First-principles data

Mn3Ni2O8 (#12); r2SCAN+U; zz component of the Ni electric-field-gradient tensor in its principal axis system 4.03 ×10²¹ V/m²; EFG asymmetry (Ni) 0.11; magnitude of e²qQ/h at the Ni site 15.8 MHz; Ni NQR frequency ν_NQR (highest line) 7.90 MHz
PbBa4S5 (#79); r2SCAN+rVV10; pressure coefficient of the band gap dE_g/dP -78.1 meV/GPa; theoretical band-gap deformation potential dE_g/d ln V 3.54 eV; theoretical logarithmic volume derivative of the minimum direct bandgap 2.15 eV; hydrostatic bulk modulus 45.3 GPa
AgRbCs2F6 (#225); HSE06; theoretical Eg^dir 3.11 eV
MnFe3V2P6O24 (#1); r2SCAN+U; elastic tensor component C24 -13.2 GPa; elastic tensor component C25 0.5 GPa; elastic tensor component C26 -23.4 GPa; elastic tensor component C34 -10.3 GPa; elastic tensor component C35 -15.7 GPa; elastic tensor component C36 -7.1 GPa
Hf7Ca2O16 (#148); HSE06; theoretical Eg^dir 6.01 eV
Mn2TbBaO6 (#65); r2SCAN+U; plasma energy ħω_p 3.16 eV; rms band velocity at the Fermi level 6.03 ×10⁵ m/s; product of resistivity and mean free path 31.4 ×10⁻¹⁶ Ω m²; minimum plasma frequency 2.77 eV; largest intraband plasma frequency 3.53 eV; ρ0λ along the best axis 28.8 ×10⁻¹⁶ Ω m²
Tm3S4 (#65); r2SCAN+rVV10; bulk modulus 78 GPa
TiTe3 (titanium tritelluride) (#63); rVV10; density of states within about 0.2 eV of the Fermi energy 0.381 states/eV per atom